Q: What does r2SCAN with independent particles and HSE06's gap give for cubic FrH (Pm-3m)?
A: The reciprocal dispersive power is 13.3, the polarization-dependent absorption edge shift is 0.00 eV, the ion-clamped dielectric constant within the independent-particle approximation (IPA) is 3.50, the photovoltaic efficiency limit for an absorber thickness of 500 nm is 2.5 % and the α(589 nm) is 0.00 per μm.

Task: estimate the r2SCAN with independent particles and HSE06's gap result for tetragonal Hf2La2O5S2 (I4/mmm).
Answer: reciprocal dispersive power 24.2, polarization-dependent absorption edge shift 0.75 eV, ion-clamped dielectric constant within the independent-particle approximation (IPA) 4.75, photovoltaic efficiency limit for an absorber thickness of 500 nm 0.2 % and α(589 nm) 0.00 per μm